First-principles data

ScInN2 (R-3m, no. 166); PBEsol; cell volume (hexagonal axes, 12 atoms): 144.1 Å³; volume per atom: 12.01 Å³
MgNbGa2 (P4/mmm, no. 123); LDA; cell volume: 63.11 Å³; number of formula units Z: 1
α-elemental tantalum; PBEsol; cell volume: 35.42 Å³; number of atoms in the cell: 2
Cr2CoB2 (Immm); MACE-MPA-0 (machine-learned potential); cell volume (Z = 2): 86.53 Å³
YAg3Cl6 (R-3, no. 148); r²SCAN+rVV10; cell volume (hexagonal axes): 738.3 Å³; number of atoms in the cell: 30; volume per atom: 24.61 Å³
Cu3GeTe4 (I-42m, no. 121); r²SCAN+rVV10; cell volume: 412.2 Å³; number of formula units Z: 2
Mn3Ni (Pm-3m, no. 221); MACE-MPA-0 (machine-learned potential); cell volume (4 atoms): 45.38 Å³
Ti3InN4 (Pm-3m, no. 221); PBEsol; cell volume (Z = 1): 81.38 Å³
BaPd2P4 (I4/mmm, no. 139); r2SCAN; cell volume: 279.4 Å³; number of atoms in the cell: 14
alpha-zirconium; CHGNet 0.3.0 (machine-learned potential); cell volume: 46.91 Å³; number of atoms in the cell: 2
TaW (Cmme, no. 67); PBEsol; cell volume: 132.6 Å³; number of formula units Z: 4
VPt3Se6Te2 (P3m1); rev-vdW-DF2; cell volume (12 atoms): 262.0 Å³; volume per atom: 21.83 Å³
Cs2Ag2TiS4 (P4_2/mcm, no. 132); PBEsol; cell volume: 478.8 Å³; number of formula units Z: 2
PtCu5 (Cmmm, no. 65); PBEsol; cell volume (12 atoms): 145.4 Å³
GeP2S (Pmn21); r²SCAN+rVV10; cell volume: 164.3 Å³; number of atoms in the cell: 8
MgRhCuSn (F-43m, no. 216); HSE06; cell volume: 251.7 Å³; number of atoms in the cell: 16
Y11AgNb3ReO28 (P1); HSE06; cell volume (44 atoms): 586.5 Å³
PtN2O2 (R-3m, no. 166); r²SCAN+rVV10; cell volume (hexagonal axes, 15 atoms): 199.5 Å³
GaAl4P4As (Imm2, no. 44); HSE06; cell volume: 418.1 Å³; number of formula units Z: 2
KHg2Cl5 (Immm, no. 71); PET-MAD-S 1.6 (machine-learned potential); cell volume (Z = 2): 410.0 Å³
Bi2CdS4 (Fd-3m, no. 227); r²SCAN+rVV10; cell volume (Z = 8): 1492 Å³; volume per atom: 26.64 Å³
BaCaTi2O6 (P4mm, no. 99); PBEsol; cell volume: 120.6 Å³; number of formula units Z: 1
AuCa (Cmcm); PBEsol; cell volume: 218.1 Å³; number of atoms in the cell: 8
VCu2 (Immm, no. 71); r2SCAN; cell volume (Z = 2): 71.77 Å³